First-principles data

Ba2HfZrSe6 (barium hafnium zirconium selenide) (space group P-3m1) by PBEsol => unit cell volume 272.7 Å³, number of atoms in the cell 10, volume per atom 27.27 Å³
C19H17ClO (space group P21) by r2SCAN+rVV10 => cell volume (Z = 2) 738.0 Å³, volume per atom 9.710 Å³
CuCd2ScTe4 (copper cadmium scandium telluride) (space group Aem2) by PET-OMAD-S (machine-learned potential) => volume of the unit cell (Z = 4) 1018 Å³, volume per atom 31.82 Å³
intermetallic Pt3Pd4 (space group R3) by EAM (force field) => conventional cell volume (hexagonal axes) 308.5 Å³, number of formula units Z 3, volume per atom 14.69 Å³